Q: What does r2SCAN+U give for Fe9Ga7O24 (No. 1)?
A: The density is 5.43 g/cm³ and the energy above competing phases is 18 meV/atom.

Q: What does HSE06 give for a V_I^0 center in a sheet of AcTlI (24-atom cell, from the pure elements)?
A: The formation energy is 3.6 eV.

Q: What does TASK give for Cu2CdSnS4 (No. 5)?
A: The reflectance at 589 nm is 25.10 %, the refractive index at 589 nm is 1.976, the extinction coefficient at 589 nm is 1.302, the refractive index at 193 nm is 2.102 and the extinction coefficient at 193 nm is 1.705.

Task: estimate the r²SCAN result for ScHf3C2S2 (No. 156).
Answer: calculated band gap with spin-orbit coupling 0.00 eV

Q: What does r2SCAN+rVV10 give for ThRhSb (F-43m) (at 600 K)?
A: The frequency below which heat is carried in 100 nm grains (50%) is 69 cm-1 and the frequency below which heat is carried in 100 nm grains (90%) is 119 cm-1.

Task: estimate the r2SCAN+D3(BJ)-ATM result for a P_N center (site 1 of 4) in HfTi5N4O6 (No. 8) (1 in 12).
Answer: substitution energy 3.1 eV

Task: estimate the r²SCAN result for MgZn7O8 (Cm).
Answer: largest Pockels coefficient 3.61 pm/V, largest n3r 30.0 pm/V and largest n3r over the permittivity along the field 3.29 pm/V

Q: What does PET-OMat-S (machine-learned potential) give for Mo2CuRuNi2Ga2 (No. 21)?
A: The lowest optical phonon at the zone centre (negative if imaginary) is 71.75 cm⁻¹.